DFT results

We ran r2SCAN + spin-orbit coupling on LiRa2Fe2N3 [C2/c] and found that its m_L(Fe) with the spin axis along [1 0 −0.36] is 0.041 μ_B and its m_orb(Fe) for M ∥ b is 0.042 μ_B.
We ran r2SCAN + spin-orbit coupling on CoNiRhPt [I-4m2] and found that its orbital moment of Co for c-axis magnetisation is 0.076 μ_B and its μ_orb of Co (spins ∥ a) is 0.076 μ_B.
We ran r2SCAN + spin-orbit coupling on Sc2FeGa8 [P4/mmm] and found that its μ_orb of Fe (spins ∥ a) is 0.054 μ_B.
When Mn7SnN2 [P4/mmm] is calculated with r2SCAN + spin-orbit coupling, the orbital moment of N for c-axis magnetisation is -0.002 μ_B and the μ_orb of N (spins ∥ a) is 0.001 μ_B.
We ran r2SCAN + spin-orbit coupling on ZrCoPdIn [F-43m] and found that its orbital moment of Co for c-axis magnetisation is 0.060 μ_B, its orbital moment of Pd for c-axis magnetisation is 0.007 μ_B, its μ_orb of Co (spins ∥ a) is 0.061 μ_B and its μ_orb of Pd (spins ∥ a) is 0.000 μ_B.
When VSe [P63/mmc] is calculated with r2SCAN + spin-orbit coupling, the orbital moment μ_L of V with magnetisation parallel to [120] is -0.010 μ_B and the μ_orb of V (spins ∥ a) is -0.010 μ_B.
We ran r2SCAN + spin-orbit coupling on Fe3Co [Cmcm] and found that its m_orb(Co) for M ∥ b is 0.065 μ_B and its orbital moment of Co for c-axis magnetisation is 0.065 μ_B.
When LiEu2(CN2)I3 [Fd-3m] is calculated with r2SCAN + spin-orbit coupling, the μ_orb of Eu (spins ∥ a) is -0.015 μ_B.
When SrY3Fe [Pm-3m] is calculated with r2SCAN + spin-orbit coupling, the μ_orb of Y (spins ∥ a) is -0.003 μ_B and the μ_orb of Fe (spins ∥ a) is 0.037 μ_B.
When Cr3NiIr4 [I4/mmm] is calculated with r2SCAN + spin-orbit coupling, the orbital moment of Ni for c-axis magnetisation is 0.043 μ_B and the μ_orb of Ni (spins ∥ a) is 0.034 μ_B.
When Ti2NbMo [F-43m] is calculated with r2SCAN + spin-orbit coupling, the μ_orb of Nb (spins ∥ a) is 0.003 μ_B and the μ_orb of Mo (spins ∥ a) is -0.004 μ_B.
When Mn2NiAl [I-4m2] is calculated with r2SCAN + spin-orbit coupling, the orbital moment of Ni for c-axis magnetisation is 0.025 μ_B.